CuNiGe3O8 (Cm) | r²SCAN+rVV10 (remark: another spin order may be lower) | total spin moment per formula unit 3.00 μB
Hf2PNSe (R3m) | r²SCAN+rVV10 | magnetic moment 0.00 μB/formula unit
Sc2MnMoO6 (R3) | DFT-LDA (remark: doubtful: the run may have ended in a false, metastable or unconverged electronic or spin state; another spin order may be lower) | magnetic moment 5.73 μB/formula unit
Ga3AlN4 (Cm) | hybrid DFT (HSE06) | magnetic moment 0.00 μB per formula unit